Compound & Symmetry & Theory & Result \\
\hline
orthorhombic SrMgIn$_{2}$ & #62 & r2SCAN+rVV10 & net magnetic moment 0.00 μB per formula unit \\
NaCaZnSiC6 & P3m1 & r2SCAN & total spin moment 0.00 μB per formula unit \\
tetragonal Ni$_{3}$Au$_{4}$ & #139 & r2SCAN & net moment 1.16 μB/formula unit \\
orthorhombic LaPtAg$_{2}$ & #63 & PBE & total spin moment 0.00 μB per formula unit \\